First-principles data

DFT-LDA gives VSn2Se4Te2 in C2/m (remark: not the ground state) an average DOS within approximately ±0.2 eV of the Fermi level of 0.706 states/eV per atom, a DOS spin polarization near E_F of 3.12 % and a max. atomic spin moment m_s of 0.551 Bohr magnetons.
r2SCAN meta-GGA predicts that Nb7Ge in I4/mmm, no. 139 has an average DOS within approximately ±0.2 eV of the Fermi level of 1.107 states/eV per atom.